First-principles data

Within DFT (r2SCAN), Ba5Al5Ge [P-6m2] is found to have an absorption cross section per unit volume of a small sphere in water from 400 to 700 nm of 15 μm²/μm³ and an absorption cross section per unit volume of a small sphere in water from 700 to 1350 nm of 4.9 μm²/μm³.
ScMgRhGa [F-43m, #216] was studied in DFT (r2SCAN), where its absorption cross section per unit volume of a small sphere in water from 400 to 700 nm equals 23 μm²/μm³ and its absorption cross section per unit volume of a small sphere in water from 700 to 1350 nm equals 5.3 μm²/μm³.
RhTaO4 [Cmmm, #65] was studied in DFT (r2SCAN), where its absorption cross section per unit volume of a small sphere in water from 400 to 700 nm equals 5.1 μm²/μm³ and its absorption cross section per unit volume of a small sphere in water from 700 to 1350 nm equals 1.1 μm²/μm³.
Within DFT (r2SCAN), LaTiAsO [P4/nmm, #129] is found to have an absorption cross section per unit volume of a small sphere in water from 400 to 700 nm of 9.3 μm²/μm³ and an absorption cross section per unit volume of a small sphere in water from 700 to 1350 nm of 11 μm²/μm³.
Y2RuPt3Al4 [P-4m2, #115] was studied in DFT (r2SCAN), where its absorption cross section per unit volume of a small sphere in water from 400 to 700 nm equals 21 μm²/μm³ and its absorption cross section per unit volume of a small sphere in water from 700 to 1350 nm equals 5.8 μm²/μm³.
La2PtSi3 [P6/mmm, #191] was studied in DFT (r2SCAN), where its absorption cross section per unit volume of a small sphere in water from 400 to 700 nm equals 13 μm²/μm³ and its absorption cross section per unit volume of a small sphere in water from 700 to 1350 nm equals 5.3 μm²/μm³.
Within DFT (r2SCAN), Y2PtAg [P21/m, #11] is found to have an absorption cross section per unit volume of a small sphere in water from 400 to 700 nm of 28 μm²/μm³ and an absorption cross section per unit volume of a small sphere in water from 700 to 1350 nm of 6.0 μm²/μm³.
Within DFT (r2SCAN), MnNiGe [P-62m] is found to have an absorption cross section per unit volume of a small sphere in water from 400 to 700 nm of 15 μm²/μm³ and an absorption cross section per unit volume of a small sphere in water from 700 to 1350 nm of 5.4 μm²/μm³.